Task: estimate the r2SCAN result for monoclinic Rb3Pu(AsO4)2 in No. 12.
Answer: net moment 0.0 μB/atom

Q: What does r2SCAN give for monoclinic CaSnGe2O6 in No. 15?
A: The field gradient Vzz (Ge) is -11.2 ×10²¹ V/m², the field gradient's asymmetry (Ge) is 0.92, the quadrupole coupling size (Ge) is 53.2 MHz and the highest NQR line (Ge) is 8.22 MHz.

Task: estimate the r2SCAN+rVV10 result for I-42d CuGaS2(110) on Ama2 Sr2SnS4(010), fit 2.
Answer: work of separation 0.694 J/m², shortest distance across 2.34 Å and interface dipole 1.64 eV

Task: estimate the r2SCAN result for trigonal LaScRuO6 in No. 149.
Answer: reflectance (450 nm) 28 %, reflectance (550 nm) 29 %, reflectance (633 nm) 23 % and reflectance (650 nm) 23 %